DFT results

tetragonal InNSc₂Zr [P4/mmm, #123] by r2SCAN -> energy above hull 32 meV/atom, cohesive energy 5.36 eV/atom, states at Fermi level 0.49 per eV per atom, unenhanced Sommerfeld coefficient 5.80 mJ/(mol K²), density 5.77 g/cm³
tetragonal AgCa₂Ga₃Pd₄ [P-4m2, #115] by r2SCAN -> energy above hull 59 meV/atom, cohesive energy 3.87 eV/atom, states at Fermi level 0.37 per eV per atom, unenhanced Sommerfeld coefficient 8.6 mJ/(mol K²), density 7.21 g/cm³
MgPd14Zn [P4/mmm] by r2SCAN -> energy above hull 10 meV/atom, cohesive energy 4.00 eV/atom, states at Fermi level 1.26 per eV per atom, unenhanced Sommerfeld coefficient 47.7 mJ/(mol K²), density 11.04 g/cm³
orthorhombic Au₆Cu₅Sc [Cmmm, #65] by r2SCAN -> energy above hull 74 meV/atom, cohesive energy 3.86 eV/atom, states at Fermi level 0.38 per eV per atom, unenhanced Sommerfeld coefficient 10.7 mJ/(mol K²), density 14 g/cm³, formation energy with spin-orbit coupling -0.209 eV/atom
trigonal Cr₃GaS₆ [P3m1, #156] by r2SCAN -> energy above hull 5 meV/atom, cohesive energy 4.09 eV/atom, states at Fermi level 0.06 per eV per atom, unenhanced Sommerfeld coefficient 1.5 mJ/(mol K²), density 3.76 g/cm³
rhombohedral AlCu₂RuSc₄ [R-3m, #166] by r2SCAN -> energy above hull 17 meV/atom, cohesive energy 4.65 eV/atom, states at Fermi level 0.56 per eV per atom, unenhanced Sommerfeld coefficient 10.64 mJ/(mol K²), density 5.17 g/cm³
trigonal AsCHfTa [P-3m1, #164] by r2SCAN -> energy above hull 0.0 meV/atom, cohesive energy 7.12 eV/atom, states at Fermi level 0.15 per eV per atom, unenhanced Sommerfeld coefficient 1.36 mJ/(mol K²), density 12.43 g/cm³, formation energy with spin-orbit coupling -0.923 eV/atom
Ba3IrC4 [C2/m] by r2SCAN -> energy above hull 0.0 meV/atom, cohesive energy 5.70 eV/atom, states at Fermi level 0.35 per eV per atom, unenhanced Sommerfeld coefficient 6.64 mJ/(mol K²), density 6.17 g/cm³, formation energy with spin-orbit coupling -0.228 eV/atom
hexagonal InLaNi₅ [P6₃/mmc, #194] by r2SCAN -> energy above hull 0.0 meV/atom, cohesive energy 4.49 eV/atom, states at Fermi level 0.80 per eV per atom, unenhanced Sommerfeld coefficient 13.30 mJ/(mol K²), density 8.75 g/cm³
orthorhombic La₂Pd₂RhScSn₃ [Amm2, #38] by r2SCAN -> energy above hull 48 meV/atom, cohesive energy 4.84 eV/atom, states at Fermi level 0.43 per eV per atom, unenhanced Sommerfeld coefficient 9.00 mJ/(mol K²), density 8.19 g/cm³, formation energy with spin-orbit coupling -0.919 eV/atom
hexagonal AlO₂Rh [P6₃/mmc, #194] by r2SCAN -> energy above hull 95 meV/atom, cohesive energy 5.85 eV/atom, states at Fermi level 0.46 per eV per atom, unenhanced Sommerfeld coefficient 4.28 mJ/(mol K²), density 6.68 g/cm³
rhombohedral Au₄HfSc₃ [R-3m, #166] by r2SCAN -> energy above hull 46 meV/atom, cohesive energy 4.76 eV/atom, states at Fermi level 0.73 per eV per atom, unenhanced Sommerfeld coefficient 13.68 mJ/(mol K²), density 11.76 g/cm³, formation energy with spin-orbit coupling -0.779 eV/atom
LaTiSi3 [P63/mmc] by r2SCAN -> energy above hull 25 meV/atom, cohesive energy 5.24 eV/atom, states at Fermi level 0.28 per eV per atom, unenhanced Sommerfeld coefficient 3.35 mJ/(mol K²), density 4.66 g/cm³
monoclinic RhTa₂Ti₈ [C2/m, #12] by r2SCAN -> energy above hull 42 meV/atom, cohesive energy 5.49 eV/atom, states at Fermi level 1.00 per eV per atom, unenhanced Sommerfeld coefficient 26.0 mJ/(mol K²), density 7.58 g/cm³, formation energy with spin-orbit coupling -0.143 eV/atom
ScHfGa2 [P4/mmm] by r2SCAN -> energy above hull 108 meV/atom, cohesive energy 4.55 eV/atom, states at Fermi level 0.63 per eV per atom, unenhanced Sommerfeld coefficient 5.88 mJ/(mol K²), density 8.24 g/cm³, formation energy with spin-orbit coupling -0.535 eV/atom
tetragonal CuFeO₆Sr₂ [P4/mmm, #123] by r2SCAN+U -> energy above hull 62 meV/atom, states at Fermi level 0.38 per eV per atom, unenhanced Sommerfeld coefficient 8.8 mJ/(mol K²), density 5.75 g/cm³
Sc3Ir4Zn [R-3m] by r2SCAN -> energy above hull 14 meV/atom, cohesive energy 6.16 eV/atom, states at Fermi level 0.36 per eV per atom, unenhanced Sommerfeld coefficient 6.80 mJ/(mol K²), density 12.76 g/cm³, formation energy with spin-orbit coupling -0.880 eV/atom
tetragonal Co₂La₅Te [I4/mcm, #140] by r2SCAN -> energy above hull 98 meV/atom, cohesive energy 4.33 eV/atom, states at Fermi level 0.82 per eV per atom, unenhanced Sommerfeld coefficient 15.52 mJ/(mol K²), density 6.95 g/cm³, formation energy with spin-orbit coupling -0.411 eV/atom
tetragonal GaNi₁₅Sb₄ [P4/mmm, #123] by r2SCAN -> energy above hull 26 meV/atom, cohesive energy 4.27 eV/atom, states at Fermi level 0.65 per eV per atom, unenhanced Sommerfeld coefficient 30.8 mJ/(mol K²), density 9.73 g/cm³, formation energy with spin-orbit coupling -0.129 eV/atom
BaNiCuZn [R3m] by r2SCAN -> energy above hull 10 meV/atom, cohesive energy 3.15 eV/atom, states at Fermi level 0.51 per eV per atom, unenhanced Sommerfeld coefficient 4.76 mJ/(mol K²), density 6.31 g/cm³
monoclinic AsP₃S₂Y₆ [C2/m, #12] by r2SCAN -> energy above hull 6 meV/atom, cohesive energy 5.69 eV/atom, states at Fermi level 0.25 per eV per atom, unenhanced Sommerfeld coefficient 7.0 mJ/(mol K²), density 4.68 g/cm³
trigonal AlGeW [P3₂12, #153] by r2SCAN -> energy above hull 20 meV/atom, cohesive energy 5.22 eV/atom, states at Fermi level 0.58 per eV per atom, unenhanced Sommerfeld coefficient 4.14 mJ/(mol K²), density 10.53 g/cm³, formation energy with spin-orbit coupling -0.060 eV/atom
orthorhombic Cs₂NaSb₂Sn [Ibam, #72] by r2SCAN+rVV10 -> energy above hull 0.0 meV/atom, cohesive energy 2.50 eV/atom, states at Fermi level 0.23 per eV per atom, unenhanced Sommerfeld coefficient 3.30 mJ/(mol K²), density 4.56 g/cm³, formation energy with spin-orbit coupling -0.546 eV/atom
orthorhombic ordered PtSn₀.₅Ge₀.₅ [Pmmn, #59] by r2SCAN -> energy above hull 19 meV/atom, cohesive energy 5.15 eV/atom, states at Fermi level 0.33 per eV per atom, unenhanced Sommerfeld coefficient 1.56 mJ/(mol K²), density 12.94 g/cm³, formation energy with spin-orbit coupling -0.488 eV/atom